| Compound | Space group | Case | Method | Result |
|---|---|---|---|---|
| ordered In$_{0.5}$Ga$_{0.5}$S | R3m | -0.5% uniaxial strain parallel to [0001] | PET-OMat-S+D3(BJ) (machine-learned potential) | lowest optical-branch frequency at the BZ center (negative for an imaginary mode) 21.30 cm-1 |
| GeSb$_{2}$S$_{7}$ | P$\bar{4}$2$_{1}$m | - | r2SCAN+rVV10 | calculated density 3.13 g/cm^3; energy relative to competing phases 251 meV per atom; cohesive energy per atom 3.15 eV/atom |